First-principles data

When SnBeAg₂Te₄ in I-42m is calculated with r2SCAN+rVV10, the vibrational Helmholtz energy A_vib at 50 K is 24 meV per atom, the vibrational Helmholtz energy A_vib at 100 K is 16 meV per atom, the vibrational Helmholtz energy A_vib at 200 K is -12 meV per atom, the vibrational Helmholtz energy A_vib at 298 K is -51 meV per atom, the vibrational Helmholtz energy A_vib at 600 K is -215 meV per atom and the vibrational Helmholtz energy A_vib at 1000 K is -492 meV per atom.
We ran r2SCAN on FeYSi in P4/nmm and found that its vibrational Helmholtz energy A_vib at 50 K is 37 meV per atom, its vibrational Helmholtz energy A_vib at 100 K is 35 meV per atom, its vibrational Helmholtz energy A_vib at 200 K is 20 meV per atom, its vibrational Helmholtz energy A_vib at 298 K is -6 meV per atom, its vibrational Helmholtz energy A_vib at 600 K is -125 meV per atom and its vibrational Helmholtz energy A_vib at 1000 K is -343 meV per atom.
When quadruple perovskite Ru₄Cu₃SrO₁₂ is calculated with r2SCAN, the vibrational Helmholtz energy A_vib at 50 K is 65 meV per atom, the vibrational Helmholtz energy A_vib at 100 K is 64 meV per atom, the vibrational Helmholtz energy A_vib at 200 K is 57 meV per atom, the vibrational Helmholtz energy A_vib at 298 K is 42 meV per atom, the vibrational Helmholtz energy A_vib at 600 K is -40 meV per atom and the vibrational Helmholtz energy A_vib at 1000 K is -205 meV per atom.
When MgZnPdF6 in P-31c is calculated with r2SCAN, the vibrational Helmholtz energy A_vib at 50 K is 51 meV per atom, the vibrational Helmholtz energy A_vib at 100 K is 49 meV per atom, the vibrational Helmholtz energy A_vib at 200 K is 38 meV per atom, the vibrational Helmholtz energy A_vib at 298 K is 19 meV per atom, the vibrational Helmholtz energy A_vib at 600 K is -81 meV per atom and the vibrational Helmholtz energy A_vib at 1000 K is -271 meV per atom.
We ran r2SCAN on Cs₂HAsO₄·2H₂O in P2₁/c and found that its vibrational Helmholtz energy A_vib at 50 K is 147 meV per atom, its vibrational Helmholtz energy A_vib at 100 K is 144 meV per atom, its vibrational Helmholtz energy A_vib at 200 K is 130 meV per atom, its vibrational Helmholtz energy A_vib at 298 K is 110 meV per atom, its vibrational Helmholtz energy A_vib at 600 K is 22 meV per atom and its vibrational Helmholtz energy A_vib at 1000 K is -141 meV per atom.
When CaBaLi₂P₂ in P-3m1 is calculated with r2SCAN, the vibrational Helmholtz energy A_vib at 50 K is 40 meV per atom, the vibrational Helmholtz energy A_vib at 100 K is 37 meV per atom, the vibrational Helmholtz energy A_vib at 200 K is 21 meV per atom, the vibrational Helmholtz energy A_vib at 298 K is -4 meV per atom, the vibrational Helmholtz energy A_vib at 600 K is -124 meV per atom and the vibrational Helmholtz energy A_vib at 1000 K is -342 meV per atom.
When β-MoB in Cmcm is calculated with r2SCAN, the vibrational Helmholtz energy A_vib at 50 K is 72 meV per atom, the vibrational Helmholtz energy A_vib at 100 K is 72 meV per atom, the vibrational Helmholtz energy A_vib at 200 K is 65 meV per atom, the vibrational Helmholtz energy A_vib at 298 K is 51 meV per atom, the vibrational Helmholtz energy A_vib at 600 K is -26 meV per atom and the vibrational Helmholtz energy A_vib at 1000 K is -182 meV per atom.
We ran r2SCAN+U on ilmenite MnCoO₃ and found that its vibrational Helmholtz energy A_vib at 50 K is 74 meV per atom, its vibrational Helmholtz energy A_vib at 100 K is 73 meV per atom, its vibrational Helmholtz energy A_vib at 200 K is 67 meV per atom, its vibrational Helmholtz energy A_vib at 298 K is 54 meV per atom, its vibrational Helmholtz energy A_vib at 600 K is -19 meV per atom and its vibrational Helmholtz energy A_vib at 1000 K is -171 meV per atom.
When CuBa₂O₂F in R-3m is calculated with r2SCAN, the vibrational Helmholtz energy A_vib at 50 K is 38 meV per atom, the vibrational Helmholtz energy A_vib at 100 K is 33 meV per atom, the vibrational Helmholtz energy A_vib at 200 K is 12 meV per atom, the vibrational Helmholtz energy A_vib at 298 K is -19 meV per atom, the vibrational Helmholtz energy A_vib at 600 K is -154 meV per atom and the vibrational Helmholtz energy A_vib at 1000 K is -391 meV per atom.
When LaAl₃B₄O₁₂ in R32 is calculated with r2SCAN, the vibrational Helmholtz energy A_vib at 50 K is 107 meV per atom, the vibrational Helmholtz energy A_vib at 100 K is 106 meV per atom, the vibrational Helmholtz energy A_vib at 200 K is 102 meV per atom, the vibrational Helmholtz energy A_vib at 298 K is 92 meV per atom, the vibrational Helmholtz energy A_vib at 600 K is 33 meV per atom and the vibrational Helmholtz energy A_vib at 1000 K is -93 meV per atom.
When Ge₂TeSe in Pmc2₁ is calculated with r2SCAN+rVV10, the vibrational Helmholtz energy A_vib at 50 K is 19 meV per atom, the vibrational Helmholtz energy A_vib at 100 K is 13 meV per atom, the vibrational Helmholtz energy A_vib at 200 K is -15 meV per atom, the vibrational Helmholtz energy A_vib at 298 K is -54 meV per atom, the vibrational Helmholtz energy A_vib at 600 K is -220 meV per atom and the vibrational Helmholtz energy A_vib at 1000 K is -499 meV per atom.
When MoV₂TiO₆ in R3 is calculated with r2SCAN+U, the vibrational Helmholtz energy A_vib at 50 K is 68 meV per atom, the vibrational Helmholtz energy A_vib at 100 K is 67 meV per atom, the vibrational Helmholtz energy A_vib at 200 K is 61 meV per atom, the vibrational Helmholtz energy A_vib at 298 K is 47 meV per atom, the vibrational Helmholtz energy A_vib at 600 K is -31 meV per atom and the vibrational Helmholtz energy A_vib at 1000 K is -190 meV per atom.
When suolunite (Ca₂Si₂O₅(OH)₂·H₂O) in Fdd2 is calculated with r2SCAN, the vibrational Helmholtz energy A_vib at 50 K is 139 meV per atom, the vibrational Helmholtz energy A_vib at 100 K is 138 meV per atom, the vibrational Helmholtz energy A_vib at 200 K is 132 meV per atom, the vibrational Helmholtz energy A_vib at 298 K is 120 meV per atom, the vibrational Helmholtz energy A_vib at 600 K is 57 meV per atom and the vibrational Helmholtz energy A_vib at 1000 K is -73 meV per atom.
We ran r2SCAN on Ba6Lu2W3O18 in R-3m and found that its vibrational Helmholtz energy A_vib at 50 K is 56 meV per atom, its vibrational Helmholtz energy A_vib at 100 K is 53 meV per atom, its vibrational Helmholtz energy A_vib at 200 K is 39 meV per atom, its vibrational Helmholtz energy A_vib at 298 K is 17 meV per atom, its vibrational Helmholtz energy A_vib at 600 K is -88 meV per atom and its vibrational Helmholtz energy A_vib at 1000 K is -285 meV per atom.
When Cr₃Ca₅O₁₂Cl in P6₃ is calculated with r2SCAN+U, the vibrational Helmholtz energy A_vib at 50 K is 64 meV per atom, the vibrational Helmholtz energy A_vib at 100 K is 62 meV per atom, the vibrational Helmholtz energy A_vib at 200 K is 51 meV per atom, the vibrational Helmholtz energy A_vib at 298 K is 32 meV per atom, the vibrational Helmholtz energy A_vib at 600 K is -62 meV per atom and the vibrational Helmholtz energy A_vib at 1000 K is -242 meV per atom.
We ran r2SCAN+U on Tutton salt Tl₂Ni(SO₄)₂·6H₂O and found that its vibrational Helmholtz energy A_vib at 50 K is 170 meV per atom, its vibrational Helmholtz energy A_vib at 100 K is 168 meV per atom, its vibrational Helmholtz energy A_vib at 200 K is 158 meV per atom, its vibrational Helmholtz energy A_vib at 298 K is 143 meV per atom, its vibrational Helmholtz energy A_vib at 600 K is 70 meV per atom and its vibrational Helmholtz energy A_vib at 1000 K is -69 meV per atom.
We ran r2SCAN on NiBaC₂ in Amm2 and found that its vibrational Helmholtz energy A_vib at 50 K is 68 meV per atom, its vibrational Helmholtz energy A_vib at 100 K is 65 meV per atom, its vibrational Helmholtz energy A_vib at 200 K is 53 meV per atom, its vibrational Helmholtz energy A_vib at 298 K is 32 meV per atom, its vibrational Helmholtz energy A_vib at 600 K is -69 meV per atom and its vibrational Helmholtz energy A_vib at 1000 K is -257 meV per atom.
When SrBa₂F₆ in Immm is calculated with r2SCAN, the vibrational Helmholtz energy A_vib at 50 K is 35 meV per atom, the vibrational Helmholtz energy A_vib at 100 K is 32 meV per atom, the vibrational Helmholtz energy A_vib at 200 K is 16 meV per atom, the vibrational Helmholtz energy A_vib at 298 K is -11 meV per atom, the vibrational Helmholtz energy A_vib at 600 K is -135 meV per atom and the vibrational Helmholtz energy A_vib at 1000 K is -358 meV per atom.